Simulation summary

Ca4PtZn [C2/c] by r2SCAN → energy above hull 56 meV/atom, cohesive energy 3.04 eV/atom, states at Fermi level 0.64 per eV per atom, unenhanced Sommerfeld coefficient 9.00 mJ/(mol K²), density 3.90 g/cm³, formation energy with spin-orbit coupling -0.442 eV/atom
a-SiN:H (67 at.% Si, 10 at.% N and 23 at.% H, mass density 2.330 g cm⁻³) by r2SCAN+rVV10 (remark: a learned potential made the glass) → vibrational entropy at 300 K 1.88 k_B per atom, zero-point energy 105 meV/atom
K2ScRuO6 [Amm2, No. 38] by PBEsol+DMFT → electronic heat capacity coefficient γ 42.48 mJ/(mol K²)
La$_6$Zn$_{23}$ [No. 225] by r2SCAN → energy above hull 56 meV/atom, cohesive energy 2.30 eV/atom, states at Fermi level 0.42 per eV per atom, unenhanced Sommerfeld coefficient 28.7 mJ/(mol K²), density 7.07 g/cm³
LaMg$_2$Al [No. 63] by r2SCAN → energy above hull 43 meV/atom, cohesive energy 2.98 eV/atom, states at Fermi level 0.31 per eV per atom, unenhanced Sommerfeld coefficient 2.92 mJ/(mol K²), density 3.51 g/cm³
Ta5AlGe2 [I4/mcm] by r2SCAN → energy above hull 0.0 meV/atom, cohesive energy 6.80 eV/atom, states at Fermi level 0.18 per eV per atom, unenhanced Sommerfeld coefficient 3.36 mJ/(mol K²), density 13.39 g/cm³, formation energy with spin-orbit coupling -0.426 eV/atom
CuAg$_4$Au$_5$ [No. 123] by r2SCAN → energy above hull 0.0 meV/atom, cohesive energy 3.32 eV/atom, states at Fermi level 0.26 per eV per atom, unenhanced Sommerfeld coefficient 6.2 mJ/(mol K²), density 14.63 g/cm³, formation energy with spin-orbit coupling -0.078 eV/atom
IrSbP [No. 14] by r2SCAN → isochoric heat capacity (50 K) 14.1 J/(mol K), isochoric heat capacity (100 K) 37.5 J/(mol K), isochoric heat capacity (200 K) 59.1 J/(mol K), isochoric heat capacity (298 K) 66.6 J/(mol K), isochoric heat capacity (600 K) 72.6 J/(mol K), isochoric heat capacity (1000 K) 74.1 J/(mol K)
Cr$_3$FeCo$_4$ [No. 139], +1.5% biaxial strain in the (001) plane by PBEsol+DMFT → electronic heat capacity coefficient γ 42.096 mJ/(mol K²)
Ir$_4$Co [No. 87] by PBEsol+DMFT → electronic heat capacity coefficient γ 20.935 mJ/(mol K²)
AgI2Cl4 [Imm2] by r2SCAN+rVV10 → energy above hull 80 meV/atom, cohesive energy 1.94 eV/atom, states at Fermi level 0.48 per eV per atom, unenhanced Sommerfeld coefficient 7.91 mJ/(mol K²), density 3.99 g/cm³, formation energy with spin-orbit coupling -0.336 eV/atom
La$_6$AgAl [No. 139] by r2SCAN → energy above hull 40 meV/atom, cohesive energy 3.91 eV/atom, states at Fermi level 0.90 per eV per atom, unenhanced Sommerfeld coefficient 17.04 mJ/(mol K²), density 6.35 g/cm³